{"compound": "R-3m GeSb2Te4(0001) on Fm-3m Rb2Se(111)", "method": "r²SCAN+rVV10", "ideal work of separation [J m-2]": 0.211, "shortest interatomic distance across the interface [angstrom]": 3.56, "interfacial dipole shift [eV]": 1.24}